Computed values

1. tetragonal CaTiMnP2 in I-4m2: DFT-PBEsol magnetic moment 0.36 μB per atom
2. orthorhombic CsRb4GeAs3 in Pnma: DFT-HSE06 magnetic moment 0.00 μB per atom
3. tetragonal SrAuAl6 in P4/mmm: DFT-r2SCAN magnetic moment 0.00 μB per atom
4. monoclinic CuTeCl6 in C2: r2SCAN+rVV10 magnetic moment 0.00 μB per atom
5. Ba3SrPt in C2/m: r2SCAN+rVV10 magnetic moment 0.08 μB per atom
6. Bi3AsS3 in P21/m: DFT-r2SCAN magnetic moment 0.00 μB per atom
7. monoclinic CaSb2F8 in C2/m: r2SCAN+rVV10 magnetic moment 0.00 μB per atom
8. hexagonal TiCrAlC in P63mc: DFT-r2SCAN magnetic moment 0.00 μB per atom
9. CoNi2 in Immm: OFR2 magnetic moment 1.00 μB per atom
10. Ba2SrV3O9 in P-3m1: DFT-PBEsol (remark: doubtful: the k-mesh, or the interpolation on it, may be too coarse) magnetic moment 0.04 μB per atom
11. cubic TiCo4Au in F-43m: DFT-r2SCAN magnetic moment 0.99 μB per atom
12. monoclinic KEuPdO3 in C2/m: DFT-r2SCAN magnetic moment 1.00 μB per atom